Simulation summary

* SrCaS2 (No. 166), electrons: r2SCAN + SOC S (900 K, doping 1e+18 cm⁻³) -642 uV/K, S (900 K, doping 1e+19 cm⁻³) -445 uV/K, S (900 K, doping 1e+20 cm⁻³) -251 uV/K, S (900 K, doping 1e+21 cm⁻³) -92 uV/K